Calculated properties

According to DFT (r2SCAN), orthorhombic Sc₃GaN [Cmcm, No. 63] has an elastic constant (C11) of 208 GPa, an elastic constant (C12) of 60.0 GPa, an elastic constant (C13) of 61.5 GPa, an elastic constant (C22) of 178 GPa, an elastic constant (C23) of 63.1 GPa and an elastic constant (C33) of 218 GPa.